First-principles data

InAlAs2(110)/Rh interface | r2SCAN | interfacial energy: 0.0417 J/m2
hexagonal UB2 (uranium diboride) (space group P6/mmm) | r2SCAN | bulk modulus B: 205 GPa [experimental value: bulk modulus 216 GPa]
tetragonal AuBa2O4Sc (space group P4/mmm) | HSE06 | computed minimum direct band gap: 3.10 eV | computed energy gap including spin-orbit interaction: 2.90 eV | computed minimum direct band gap with spin-orbit coupling: 3.03 eV
trigonal Ag2Pt (space group P-3m1) | PET-MAD-S 1.6 (machine-learned potential) | volume: 16.5 A^3/atom
trigonal CsNpO8P2 (space group P-3) | r2SCAN | Np magnetic moment: 1.85 μB
MgHgS2 (space group R-3m) | PET-OMAD-S (machine-learned potential) | enthalpy of formation: -0.78 eV atom⁻¹
cubic BFH4NO4P (space group P2_13) | r2SCAN (remark: has imaginary modes) | most negative vibrational frequency of the lattice: -36 cm-1 | ω_max: 3508 cm-1 | maximum ωLO(Γ): 3508 cm-1
orthorhombic AlMn6Ta5 (space group Immm) | r2SCAN | resistivity–mean free path product along the worst axis: 30.3 ×10⁻¹⁶ Ω m² | spin polarization P of the electric current: -43 %
rhombohedral LuRbTe2 (space group R-3m) | r2SCAN+D3(BJ) (remark: doubtful: it includes the strain energy of another functional's geometry) | enthalpy of formation: -1.58 eV atom⁻¹
Zr3Ti2Al3 (space group P63/mcm) | r2SCAN | enthalpy of formation: -0.41 eV atom⁻¹
monoclinic Ru2Sm5 (space group C2/c) | r2SCAN | average Bader volume of Sm: 24.8 Å3 | average Bader volume of Ru: 33.3 Å3
monoclinic Ca2GaGe3Ir2 (space group Cm) | r2SCAN | lightness in the CIE L*a*b* color space: 74 | a*: 1 | CIE b*: 6 | chroma in the CIE L*a*b* colour space: 6
rhombohedral Ag6Pt7 (space group R-3m) | r2SCAN | minimum Pt–Pt interatomic distance: 2.62 Å | minimum Ag–Ag interatomic distance: 2.74 Å | Pt–Ag nearest-neighbor distance: 2.85 Å
cubic CuBC4N4 (copper(I) tetracyanoborate) (space group P-43m), nitrogen interstitial | r2SCAN, against HSE06's band edges | acceptor ionisation energy (EA − EV): 2.02 eV | trap depth of the deepest defect level, relative to the nearest band edge: 2.02 eV
monoclinic O9S2W (110) surface (space group P2_1/c), terminated by 2 O (out of 3 O) over O, O (out of 3 O) and OS, from the bulk band edges | HSE06 | surface ionization energy: 10.26 eV
triclinic O8SnV3 (space group P1) | r2SCAN+U | Sn RMS displacement per axis at 298 K: 0.056 Å | V RMS displacement per axis at 298 K: 0.058 Å | O RMS displacement per axis at 298 K: 0.070 Å